DFT results

crystal, method, HSE06 Rashba coefficient α_R at the VBM [eV Å], HSE06 overall share of conduction-band-edge spins along a single axis [%], E_g^dir − E_g (HSE06+SOC) [eV], overall uniaxial spin fraction at the valence band maximum in HSE06 [%], valley splitting Δ_v of the valence band edge at the HSE06 level [meV]
aktashite (Cu6Hg3As4S12), HSE06 with spin-orbit coupling, 0.06, 50, 0.00, 41, 0.000